C15 HfW2 (Fd-3m) by r²SCAN -> cell volume V 436.6 Å³, number of formula units Z 8, volume per atom 18.19 Å³
trigonal AlMg₃Mo₆N₁₂Ni (P312) by r²SCAN -> cell volume V 224.5 Å³, number of formula units Z 1
cubic AlO₆OsSr₂ (Fm3̄m) by r²SCAN -> cell volume V (40 atoms) 461.2 Å³
monoclinic In₃MgO₁₆Ru₄ (P2) by r²SCAN -> cell volume V 274.1 Å³, number of formula units Z 1
Ga2AlN3 (I-4m2) by MS2 -> cell volume V (Z = 2) 136.4 Å³
1T-TiTe2 (P-3m1) by optB88-vdW -> cell volume V 82.50 Å³, number of atoms in the cell 3
tetragonal In₂ZnZr₃ (P4/mmm) by HSE -> cell volume V 124.2 Å³, number of atoms in the cell 6, volume per atom 20.70 Å³
Hg2Ni3TeO8 (R-3m) by r2SCAN+U -> cell volume V (hexagonal axes) 525.0 Å³, number of atoms in the cell 42
monoclinic Ni₄P₄Ta₃ (Pm) by r²SCAN -> cell volume V (11 atoms) 147.9 Å³
monoclinic BaBe₂F₈Pb (C2/m) by r²SCAN -> cell volume V (Z = 2) 355.7 Å³, volume per atom 14.82 Å³
monoclinic Ag₃GaLa (Cm) by r²SCAN -> cell volume V 215.9 Å³, number of formula units Z 2
rhombohedral Al₃As₃GaSb (R3m) by GFN1-xTB (tight binding) -> cell volume V (hexagonal axes) 558.5 Å³, number of atoms in the cell 24
cubic Au₄OS (P4̄3m) by r²SCAN -> cell volume V 123.5 Å³, number of formula units Z 1, volume per atom 20.59 Å³
Ta7Pt (I4/mmm) by HSE -> cell volume V 280.0 Å³, number of formula units Z 2
monoclinic BiBr (bismuth(I) bromide) (C2/m) by rev-vdW-DF2 -> cell volume V (Z = 8) 559.7 Å³
tetragonal AsFSrZn (P4/nmm) by r²SCAN -> cell volume V (Z = 2) 153.2 Å³, volume per atom 19.15 Å³
hexagonal Ru₂W (P6₃/mmc) by LDA -> cell volume V (Z = 2) 82.91 Å³
cubic AlBe₄Pd (F4̄3m) by r²SCAN -> cell volume V (24 atoms) 236.9 Å³, volume per atom 9.870 Å³
orthorhombic MgSrZn₂ (Amm2) by MACE-MPA-0 (machine-learned potential) -> cell volume V (Z = 2) 202.3 Å³
monoclinic PbPt₃SbZn (P2₁/m) by SevenNet-l3i5 (machine-learned potential) (remark: doubtful: it relaxed to a cell whose proportions differ from the given one's by over 8%) -> cell volume V (Z = 2) 243.2 Å³, volume per atom 20.27 Å³
Co13Ni16 (I-43m) by r²SCAN -> cell volume V (Z = 2) 626.4 Å³
tetragonal AlCuHf (P4/nmm) by SevenNet-l3i5 (machine-learned potential) -> cell volume V (6 atoms) 99.62 Å³
monoclinic CoP₄Sr₅ (C2/m) by r²SCAN -> cell volume V 1178 Å³, number of formula units Z 4
hexagonal Ga₂Ir₃Nd (P6/mmm) by r²SCAN -> cell volume V 104.3 Å³, number of atoms in the cell 6
monoclinic Ge₂MgO₆Sr (C2/m) by HSE -> cell volume V (Z = 2) 257.4 Å³
tetragonal HMo (P4₂/mmc) by GGA-PBE -> cell volume V (Z = 2) 38.43 Å³, volume per atom 9.609 Å³
tetragonal La₅Tl₃ (I4/mcm) by GGA-PBE -> cell volume V 1066 Å³, number of formula units Z 4
Pb2B2O5 (P-1) by r²SCAN -> cell volume V 255.6 Å³, number of formula units Z 2
triclinic C₁₆H₁₂F₃NO₄ (P1̄) by r2SCAN+rVV10 -> cell volume V 671.0 Å³, number of formula units Z 2
chalcopyrite lithium gallium ditelluride by GGA-PBEsol -> cell volume V 469.7 Å³, number of atoms in the cell 16, volume per atom 29.35 Å³
orthorhombic ZrGeO₄ (zirconium orthogermanate) (Pmmn) by r²SCAN -> cell volume V (Z = 2) 128.2 Å³, volume per atom 10.68 Å³
monoclinic Ag₂BaHfS₂Se₂ (C2) by r2SCAN-L -> cell volume V 428.2 Å³, number of atoms in the cell 16